formula	symmetry	system	functional	remark	result
NiCu7	No. 225	single iron impurity atom	r²SCAN	it replaces Cu; with a chemical potential of 0.0 eV for the replaced atom	heat of solution from its element 0.45 eV
Ag12GaSn3	No. 123	neutral missing silver atom (v_Ag) (site 5 of 5), 32 atoms/cell	r²SCAN+SOC	-	density of states within about 0.4 eV of the Fermi level 0.316 states/eV per atom